DFT results

formula; space group; case; method; remark; result
amorphous Ge32S54Sn14; -; -; r2SCAN+rVV10; a learned potential made the glass; "mass density (ρ) 3.852 g/cm^3; Young modulus 28.1 GPa; mean coordination number (MCN) 2.85; average bond distance 2.429 angstrom; formation energy per atom -0.267 eV atom⁻¹"
MgBi2HfO6; R3, #146; +3% shear deformation between [11-20] and [0001]; SevenNet-0 (machine-learned potential); -; "total energy per atom referenced to zero strain 1.478 meV per atom; τ 1.134 GPa"
C14H8N2O6U; P-1; -; r2SCAN+rVV10; -; "energy above the hull (EAH) 260 meV per atom; cohesion energy 5.68 eV atom⁻¹; calculated density 2.68 g/cm^3; formation enthalpy with spin-orbit coupling -0.544 eV atom⁻¹"
(10-11) YCo5 surface; P6/mmm, #191; terminated by Co over Co and Co; r²SCAN; -; electron work function 4.15 eV
Cu2InAlSe4; I-4; -; r²SCAN; -; "root-mean-square displacement of selenium along the c axis at 298 K 0.101 angstrom; √⟨u_⊥c²⟩ of Se at 298 K 0.100 angstrom"
ZrTi3Rh2; P4mm; -; r²SCAN; -; "bare plasma frequency ω_pl 3.51 eV; RMS Fermi velocity 3.88 ×10⁵ m/s; ρ_0 × λ 16.2 ×10⁻¹⁶ Ω m²; minimum plasma energy ħω_p 2.66 eV; max. plasma freq. 3.86 eV; best-axis ρλ 13.6 ×10⁻¹⁶ Ω m²"
In7GaAs8; F-43m; -; r2SCAN+rVV10; -; "calculated density 5.58 g/cm^3; energy relative to the most stable decomposition products 11 meV per atom; cohesion energy 3.24 eV atom⁻¹"
Ti2Pt2InAl; P-6m2; -; r²SCAN; -; "3d-projected local density of states at the Fermi level per eV per titanium atom 1.07; 5d-projected local density of states at the Fermi level per eV per platinum atom 0.21; 5s-projected local density of states at the Fermi level per eV per indium atom 0.019; 5p-projected local density of states at the Fermi level per eV per indium atom 0.22; 3p-projected local density of states at the Fermi level per eV per aluminum atom 0.24"